BiSbSe₃ (space group R3m) by PET-OMat-S+D3(BJ) (machine-learned potential) → unit cell volume (hexagonal axes) 410.5 Å³, number of atoms in the cell 15, volume per atom 27.37 Å³